Calculated properties

[HSE06] BaMg2AgZn (space group I4mm), (100) surface, 9.1 Å film: calculated band gap = 0.00 eV
[the study of a defect in DD-RSH-CAM (with r2SCAN's lattice and size correction)] InY3O6 (space group R-3, #148), O_In: donor ionisation energy EC − ED calculated with DD-RSH-CAM = 4.58 eV, EA − E_VBM of the defect (DD-RSH-CAM) = 2.48 eV, DD-RSH-CAM depth of the defect's deepest level from the nearer band edge = 3.15 eV
[HSE06] tetragonal strontium titanium trioxide, diffusion of interstitial Ag, 2+ charge state, unpaired electrons: 1 (remark: this method missed its lab check): energy barrier for migration in three dimensions = 2.10 eV
[r²SCAN] Ni4MgCa2Sb3 (space group P-4m2, #115): width of the hyperbolic frequency range = 0.00 eV, mean ε2 over 800–2500 nm (interband only, no Drude term) = 24
[r²SCAN] RuSrBaO4 (space group I4mm, #107): formation energy per atom = -2.31 eV per atom
[r2SCAN + SOC] ordered Mg0.75Zn0.25O (space group Cmmm, #65): magnitude of the valence-band spin splitting = 0.00 meV, k-linear spin-splitting coefficient of the valence band = 0.00 eV Å, magnitude of the conduction-band spin splitting = 0.00 meV, conduction-band spin-splitting coefficient α = 0.00 eV Å
[HSE06] MoAl2Ba3O9 (space group P-3m1, #164), at 6 GPa: lowest optical phonon frequency at Γ (imaginary shown as negative) = 114.9 cm⁻¹
[r²SCAN] Rb2SrSe2O8 (space group R-3m, #166): E(VB) − E(VB−1) = 0.00 eV